Computed values

With r2SCAN with HSE06 band edges, we obtain for interstitial S in AcSF in P4/nmm (remark: further charges may be stable) a transition level ε(0/2+) measured from the VBM of 0.92 eV and a transition level ε(0/2+) measured down from the CBM of 2.00 eV.
With DFT-r2SCAN, we obtain for LuAsSe in Pnma a cohesive energy per atom of 4.77 eV atom⁻¹ and a theoretical density of 8.58 g/cm3.
Calculations on TlIn3P4 in I-42m with DFT-HSE06 yield a calculated E_gap of 0.9 eV.
Calculations on Ga2Zn4Ca3 in C2/m with DFT-r2SCAN yield an EFG V_zz (Ga) of 10.4 ×10²¹ V/m², a quadrupole asymmetry parameter for gallium of 0.06, an absolute value of eQV_zz/h at the gallium nucleus of 42.9 MHz and a frequency of the uppermost Ga NQR line of 21.5 MHz.
Calculations on AlCo4W (10-10) in P-3m1 (8.0 Å thick film) with WC yield a calculated E_gap of 0.0 eV.
With DFT-r2SCAN, we obtain for Ni3CoSi8 in Pm-3m a 3d-projected electron count per Co site in the occupied bands of 8.1, a Co 3d-band center vs. E_F (occupied states) of -3.03 eV, a 3d-projected electron count per Ni site in the occupied bands of 8.9, a Ni 3d-band center vs. E_F (occupied states) of -3.91 eV, a 3p-projected electron count per Si site in the occupied bands of 2.8 and a Si 3p-band center vs. E_F (occupied states) of -5.29 eV.
With PET-OMat-S (machine-learned potential), we obtain for HfSnO3 in P2_1/m a lowest zone-center optical phonon frequency (negative if imaginary) of 70.33 cm^-1, an orientation-averaged phonon thermal conductivity at room temperature of 4.841 W m⁻¹ K⁻¹ and an isotropic average of the lattice thermal conductivity tensor at room temperature in the absence of isotopic disorder of 4.876 W m⁻¹ K⁻¹.
Calculations on CrCuGeS4 in Imma (300 K) with DFT-r2SCAN yield a wavenumber below which modes carry 50% of the heat in a polycrystal with 100 nm grains of 70 cm^-1 and a wavenumber below which modes carry 90% of the heat in a polycrystal with 100 nm grains of 168 cm^-1.
With DFT-PBEsol, we obtain for Hf2Si in I4/mcm (+1% uniaxial strain along [110]) a lowest zone-center optical phonon frequency (negative if imaginary) of 106.4 cm^-1.
With DFT-r2SCAN, we obtain for GaIrFeHf in F-43m (600 K) a cubic anharmonicity of the forces at classical thermal amplitudes as a percentage of the harmonic term of 17, a percentage of the inverse lifetime of heat-carrying phonons due to four-phonon collisions of 10 and a wave-like tunneling share of κ_L in percent of 3.
Calculations on TaBa3As3O in Pnma with DFT-r2SCAN yield a net magnetization of 0.0 μB per atom.
With DFT-r2SCAN, we obtain for Sn4IrRuMg2 in Amm2 a D(E_F) of 0.33 per eV per atom.